| formula | space group | method | result |
|---|---|---|---|
| HfW2 deposited on Si(111) | - | DFT-r2SCAN | interface energy E_int 0.15 J m⁻² |
| BaYAg2 | P4/mmm | DFT-r2SCAN | elastic shear modulus 17.1 GPa; modulus of elasticity in tension 45.1 GPa; Poisson's ratio 0.32; calculated density 6.48 g/cm³; hydrostatic bulk modulus 41.7 GPa; Ranganathan–Ostoja-Starzewski anisotropy index 0.31 |